Simulation summary

When Dy on Ag's site in Ag2MgSiS4 (space group I-4) (site 2c at 0 0.5 0.25) is calculated with r2SCAN with HSE06 band edges (remark: further charges may be stable), the N_unpaired (excluding 4f, q = +2) is 0.00, the N_unpaired (excluding 4f, q = +1) is 1 and the N_unpaired (excluding 4f, q = 0) is 0.00.

When neodymium replacing calcium in MgCa2As2 (space group Cmc2_1) (Wyckoff site 4a, x = 0, y = 0.2, z = 0.34) is calculated with r2SCAN+rVV10 with HSE06 band edges, the N_unpaired (excluding 4f, q = +1) is 0.00 and the N_unpaired (excluding 4f, q = 0) is 1.

We ran r2SCAN with HSE06 band edges on neodymium replacing tin in Sn7TiO16 (space group Immm) (Wyckoff site 4i, x = 0, y = 0, z = 0.25) (remark: further charges may be stable) and found that its N_unpaired (excluding 4f, q = 0) is 1 and its N_unpaired (excluding 4f, q = -1) is 0.00.